crystal	symmetry	method	result
La4SiN2	Cmcm	r2SCAN	electric field gradient V_zz at Si 1.52 ×10²¹ V/m²; EFG asymmetry (Si) 0.72; electric field gradient V_zz at N -1.35 ×10²¹ V/m²; EFG asymmetry (N) 0.02; modulus of the nitrogen nuclear quadrupole coupling e²Qq/h 0.669 MHz; highest zero-field quadrupole resonance frequency of the N nuclei 0.505 MHz
SrFePdP	P4/nmm	r2SCAN	electric field gradient V_zz at P 0.63 ×10²¹ V/m²; EFG asymmetry (P) 0.13
Mg5MnSb4	P3m1	r²SCAN+rVV10	electric field gradient V_zz at Mn -0.46 ×10²¹ V/m²; EFG asymmetry (Mn) 0.86; modulus of the manganese nuclear quadrupole coupling e²Qq/h 3.71 MHz; highest zero-field quadrupole resonance frequency of the Mn nuclei 1.00 MHz
CaLaAgSe2S	Cmcm	r²SCAN+rVV10	electric field gradient V_zz at S -5.13 ×10²¹ V/m²; EFG asymmetry (S) 0.94; modulus of the sulfur nuclear quadrupole coupling e²Qq/h 8.60 MHz; highest zero-field quadrupole resonance frequency of the S nuclei 4.89 MHz
CuV3O8	Cm	r2SCAN	electric field gradient V_zz at Cu 2.52 ×10²¹ V/m²; EFG asymmetry (Cu) 0.32; modulus of the copper nuclear quadrupole coupling e²Qq/h 13.4 MHz; highest zero-field quadrupole resonance frequency of the Cu nuclei 6.81 MHz
RhBiP	P2_1/c	r2SCAN	electric field gradient V_zz at Rh -4.41 ×10²¹ V/m²; EFG asymmetry (Rh) 0.89; electric field gradient V_zz at Bi 19.2 ×10²¹ V/m²; EFG asymmetry (Bi) 0.97; modulus of the bismuth nuclear quadrupole coupling e²Qq/h 196 MHz; highest zero-field quadrupole resonance frequency of the Bi nuclei 29.9 MHz
CsScF4	Cmcm	r2SCAN	electric field gradient V_zz at Cs -7.27 ×10²¹ V/m²; EFG asymmetry (Cs) 0.32; modulus of the cesium nuclear quadrupole coupling e²Qq/h 0.603 MHz; highest zero-field quadrupole resonance frequency of the Cs nuclei 0.128 MHz; electric field gradient V_zz at Sc -4.61 ×10²¹ V/m²; EFG asymmetry (Sc) 0.01
Mn4O7F	P2_1	r²SCAN+U	electric field gradient V_zz at F 10.7 ×10²¹ V/m²; EFG asymmetry (F) 0.81